{"compound": "monoclinic Ca2Ge3O8", "space_group": "C2/m", "system": "holes", "method": "r2SCAN + spin-orbit coupling", "thermopower S with 1e+18 carriers/cm³ at room temperature [μV K⁻¹]": 782, "thermopower S with 1e+19 carriers/cm³ at room temperature [μV K⁻¹]": 584, "thermopower S with 1e+20 carriers/cm³ at room temperature [μV K⁻¹]": 386, "thermopower S with 1e+21 carriers/cm³ at room temperature [μV K⁻¹]": 192}
{"compound": "Au(111) on WO2(111) (tugarinovite structure)", "method": "r2SCAN+rVV10", "work of interfacial separation per unit area [J/m^2]": 1.39, "W_ad (capped at 2γ_metal) [J/m^2]": 1.39, "contact angle [°]": 82, "vertical distance across the interface [Å]": 2.25}
{"compound": "MnFe2I8", "space_group": "C2/m", "method": "r2SCAN+U+rVV10 shifted to the HSE06 gap", "calculated blueshift of the absorption onset from the bandgap [eV]": 0.06, "photon energy at which the direct absorption coefficient reaches 10 μm⁻¹ [eV]": 2.30, "direct absorption coefficient at 589 nm [per μm]": 1.5, "theoretical maximum power conversion efficiency of a 0.5 μm thick solar cell from direct absorption [%]": 19.5}
{"compound": "orthorhombic La2Al", "space_group": "Pnma", "method": "r²SCAN", "width of the hyperbolic frequency range [eV]": 0.00, "average interband ε₂ between 800 and 2500 nm": 45}